DFT results

* La3SnO (Pm-3m): r2SCAN lattice constant a 5.060 Å, density 7.066 g/cm³, mean distance to the nearest neighbour 2.740 Å, shortest distance from La to its first shell of neighbours 2.530 Å, longest distance from La to its first shell of neighbours 2.530 Å
* RbSrH2F (P4/mmm), on the lattice of RbCaH2F: r2SCAN-L calculated band gap 2.70 eV